Calculations on tetragonal FeLiO₆Si₂ in P4₃ with r²SCAN+U yield a cell volume V of 547.6 Å³ and a number of formula units Z of 4.
With PET-OMAD-S (machine-learned potential), we obtain for cubic TaW₇ in Pm-3 a unit cell volume (Z = 1) of 129.5 Å³.
With DFT-r2SCAN, we obtain for rock-salt rubidium fluoride a unit-cell volume (Z = 4) of 179.0 Å³.
With DFT-r2SCAN, we obtain for RbBaAlF6 in P63mc a conventional cell volume (18 atoms) of 264.6 Å³ and a volume per atom of 14.70 Å³.